First-principles data

- La₂Ir₄SnAs₃ in P4̄m2, tetragonal: r2SCAN meta-GGA (remark: metallic, and in good metals electrons carry most of the heat) B/G ratio 2.91, longitudinal wave velocity 4.37 km/s, vt 2.12 km/s, average acoustic velocity 2.39 km/s, Debye temperature θD 265 K, minimal lattice thermal conductivity (k_min) 0.67 W/(m K)
- TlAg₂ScF₆ in R3̄, rhombohedral: r2SCAN with spin–orbit coupling spin splitting ΔEVB 0.00 meV, linear spin-splitting coefficient for holes 0.00 eV Å, CB spin splitting 0.00 meV, conduction band spin splitting parameter αc 0.00 eV Å
- SrLaMnRuO₆ in Pc, monoclinic: r2SCAN+U effective electron mass at 27° to the [101] direction 2.0 m_e, effective mass of electrons along the crystallographic b axis 2.4 m_e, effective electron mass at 8° to the [101̄] direction 5.5 m_e
- Cs₂TeCl in Cmcm, orthorhombic: r2SCAN+rVV10 Fermi-level density of states g(EF) in the presence of SOC 0.12 per eV per atom
- IrNi in I41/amd, (001) surface, 11.2 Å film: r2SCAN meta-GGA E_surf 3.14 J m⁻²
- AlVO4 in Cmcm: DFT (PBEsol) calculated Eg^dir 3.118 eV
- Na₂(SH)(SeH) in Pmc2₁, orthorhombic: r2SCAN meta-GGA average volume per atom 23.6 Å3/atom
- NaSrCu in P-3m1: r2SCAN meta-GGA r2SCAN full-QHA average linear CTE at 300 K 29.3 10⁻⁶/K, minimum eigenvalue of the thermal expansion tensor at T = 300 K calculated with r2SCAN 24.1 10⁻⁶/K, largest principal thermal expansion coefficient at 300 K calculated with r2SCAN 29.6 10⁻⁶/K
- Hf₂Au₃Rh in P4mm, tetragonal: AM05 calculated E_gap 0.00 eV
- film of D03 LaMg₃(100) on monoclinic Y₂MoO₆(100): r2SCAN+rVV10 with HSE06 band edges (remark: this method failed a lab check: a barrier's change between two metals on one substrate) n-type Schottky barrier height 0.34 eV, p-type Schottky barrier height 2.99 eV
- Hg₂CdS₃ in Cmc2₁, orthorhombic: HSE06 with spin–orbit coupling 600 K thermoelectric power (TEP) without doping -671 uV/K, 900 K thermoelectric power (TEP) without doping -433 uV/K
- RbMnSn₂Br₈ in P1̄, triclinic: r2SCAN+U+rVV10 5p-projected electron count per Sn site in the occupied bands 1.6, 4p-projected electron count per Br site in the occupied bands 5.4, occupied Br 4p band center relative to the Fermi level -2.30 eV